Calculated properties

Formula; Symmetry; Theory; Net magnetic moment [μB per formula unit]
CaNiGe2; Cmcm; r²SCAN; 0.00
Sb2C6AsF9; #6; r²SCAN; 0.00
PtCu2P2; #65; r2SCAN+rVV10; 0.00
Y2ScPt2; #148; r²SCAN; 0.00